Calculated properties

At the r2SCAN with HSE06 band edges level, ErSb on Si(001) (remark: this method failed a lab check: a barrier's change between two nitrides or other such compounds on Si or Ge; 4f levels left out) shows an electron barrier of 0.448 eV and a hole barrier of 0.671 eV.

According to r2SCAN+rVV10 with HSE06 band edges, Au(111) on In2O3(110) (bixbyite structure) has an electron barrier of 0.61 eV.

According to r2SCAN+rVV10 with HSE06 band edges, a ScGe(001) (Cmcm)/AlGaN₂(010) (Pmc2₁) [wurtzite (10-10)] Schottky contact (remark: this method failed a lab check: a barrier's change between two metals on one substrate) has an electron barrier of 1.79 eV and a hole barrier of 2.59 eV.

According to r2SCAN+rVV10 with HSE06 band edges, 1L GeS contacted by Pd(110) (remark: the sheet didn't stay whole; this method failed a lab check: a barrier's change between two contacts, against spectra) has an electron barrier of 1.35 eV and a hole barrier of 1.05 eV.

At the r2SCAN with HSE06 band edges level, an Y₃Si₅/Si(110) stack, with As segregation (remark: this method failed its lab check) shows an electron barrier of 0.24 eV and a hole barrier of 0.88 eV.

According to r2SCAN with HSE06 band edges, a NiGa/AlSb(001) stack (remark: this method failed a lab check: a barrier's change between two contacts on one III–V crystal; this method failed a lab check: a barrier's change between two nitrides or other such compounds on Si or Ge) has an electron barrier of 1.03 eV and a hole barrier of 0.54 eV.

At the r2SCAN with HSE06 band edges level, a RhSn/Si(110) stack (remark: this method failed its lab check) shows an electron barrier of 0.60 eV and a hole barrier of 0.51 eV.

According to r2SCAN with HSE06 band edges, a Gd₃Si₅/InP(110) stack (remark: this method failed a lab check: a barrier's change between two contacts on one III–V crystal; this method failed a lab check: a barrier's change between two nitrides or other such compounds on Si or Ge; 4f levels left out) has an electron barrier of -0.0871 eV and a hole barrier of 1.42 eV.